{"formula": "CdCN2(11-20) on top of ScAuSn(110)", "xc": "r²SCAN+rVV10", "work of separation [J/m2]": 1.61, "shortest distance across the interface [Å]": 2.09, "dipole potential step across the interface [eV]": -0.81}
{"formula": "Pm-3m SrZrO3(100) on F-43m TiNiSn(100), fit 2", "xc": "r²SCAN+rVV10", "work of separation [J/m2]": 1.75, "shortest distance across the interface [Å]": 1.92, "dipole potential step across the interface [eV]": -1.40}
{"formula": "LuMg(100) on top of hexagonal Si3N4(10-10)", "xc": "r²SCAN+rVV10", "remark": "this method failed a lab check: work of separation", "work of separation [J/m2]": 3.44}
{"formula": "Ga2AsP(112) [zincblende (110)] on top of Y2O3(110)", "xc": "r²SCAN+rVV10", "work of separation [J/m2]": 1.43, "shortest distance across the interface [Å]": 1.92, "dipole potential step across the interface [eV]": 2.90}
{"formula": "Zn3P2(100) on top of Si(100), fit 2", "xc": "r²SCAN+rVV10", "work of separation [J/m2]": 1.63, "shortest distance across the interface [Å]": 2.30, "dipole potential step across the interface [eV]": 0.0963}
{"formula": "SrSe(100) on top of Sc2O3(100)", "xc": "r²SCAN+rVV10", "work of separation [J/m2]": 1.21, "shortest distance across the interface [Å]": 2.38, "dipole potential step across the interface [eV]": 1.13}
{"formula": "I41/amd Mg2NF(001) on Fd-3m Ge(100), fit 4", "xc": "r²SCAN+rVV10", "work of separation [J/m2]": 0.932, "shortest distance across the interface [Å]": 1.96, "dipole potential step across the interface [eV]": -2.14}
{"formula": "Cu3Sn(001) on top of CuAlSe2(101)", "xc": "r²SCAN+rVV10", "remark": "this method failed a lab check: work of separation", "work of separation [J/m2]": 0.839}